{"compound": "triclinic C5H15B10IO2", "space_group": "P-1", "method": "r2SCAN+rVV10", "average C Bader charge [e]": -0.11, "average H Bader charge [e]": -0.33, "average B Bader charge [e]": 0.81, "average O Bader charge [e]": -1.18, "average I Bader charge [e]": -0.30}
{"compound": "monoclinic NaK5H6", "space_group": "C2/m", "method": "DFT (r2SCAN)", "average K Bader charge [e]": 0.78, "average Na Bader charge [e]": 0.85, "average H Bader charge [e]": -0.79}
{"compound": "Lu6Zn23", "space_group": "Fm-3m", "method": "DFT (r2SCAN)", "average Lu Bader charge [e]": 1.38, "average Zn Bader charge [e]": -0.36}
{"compound": "orthorhombic CoFeHf", "space_group": "Imma", "method": "DFT (r2SCAN)", "average Hf Bader charge [e]": 1.36, "average Fe Bader charge [e]": -0.49, "average Co Bader charge [e]": -0.88}